First-principles data

Crystal & Symmetry & Case & Functional & Result \\
\hline
orthorhombic NbO₂F & Ima2 & - & r2SCAN with spin–orbit coupling & valence-band spin splitting Δ_v 0.00 meV; CB spin splitting 0.00 meV; k-linear conduction-band spin-splitting coefficient 0.15 eV Å \\
monoclinic NiZr₃Ge₃ & C2/m & - & DFT-r2SCAN & elastic tensor component C46 2.3 GPa \\
orthorhombic AlBa₃P₃ & Cmce & - & r2SCAN+rVV10 & pressure derivative of the band gap -38.2 meV/GPa; theoretical bandgap volume deformation potential α_V 1.72 eV; theoretical derivative of the smallest direct gap with respect to ln V 1.74 eV; incompressibility K 45.0 GPa \\
γ-CuTi & - & under biaxial strain of -1.2% in the (100) plane & DFT-PBEsol & density of states N(E) averaged over approximately E_F ± 0.2 eV 0.599 states/eV per atom; mean Fermi speed 3.921 10⁵ m/s; strain-induced change in total energy 2.344 meV/atom; mean in-plane normal stress in the tension-positive convention -2.310 GPa \\
Zn3BeSe4 & I-42m & carriers: electrons, per-atom: 0.05 & DFT-r2SCAN & r2SCAN-calculated critical temperature for superconductivity at an electron doping level of 0.05 per atom 1.7 K; superconducting T_c from an anisotropic r2SCAN calculation with 0.05 extra electrons/atom 1.8 K; electron-phonon coupling strength calculated with r2SCAN for 0.05 added electrons per atom 0.53; logarithmic average phonon frequency ω_log at a doping of 0.05 electrons per atom in r2SCAN 11.2 meV \\
tetragonal CuPd₂Al & P4/mmm & - & PET-MAD-S 1.6 (machine-learned potential) & formation energy -0.6 eV atom⁻¹ \\
monoclinic ZnNaCsCl₄ & P2₁/m & - & r2SCAN+rVV10 shifted to the HSE06 gap & direct absorption edge (α = 1 μm⁻¹) 6.06 eV; theoretical absorption onset relative to the band gap 0.08 eV; direct absorption edge (α = 10 μm⁻¹) 6.83 eV; 589 nm absorption coefficient due to k-conserving transitions 0.00 per μm; η_max of an ideal 0.5 μm thick solar cell (direct transitions only) 0.0 % \\
BaMg5Au3 & Cmcm & - & DFT-r2SCAN & 450 nm reflectance 66 %; 550 nm reflectance 68 %; 633 nm reflectance 72 %; 650 nm reflectance 73 % \\
monoclinic In₄Eu & C2/m & - & DFT-r2SCAN & wavelength of the dip in R(λ) 740 nm; reflectance at the dip minimum 61 % \\
rhombohedral Al₄Co₂Mn & R3̄m & substitutional Fe on the Mn site (Fe(Mn)), sublattice concentration 1/6 & DFT-r2SCAN & energy of substitution 0.6 eV \\
LiCuBe4 & F-43m & spin-orbit: if heavy & phonons alone in r2SCAN, at 300 K & electron-phonon resistivity ρ_e-ph at T = 300 K 13.98 μΩ cm; electron mean free path λ at 300 K (r2SCAN, with any SOC correction) 15.1 nm \\
rhombohedral NaRaYB₂O₆ & R3̄ & - & DFT-r2SCAN & electron effective mass in the ab plane 0.53 m_0; m_e*[001] 0.41 m_0 \\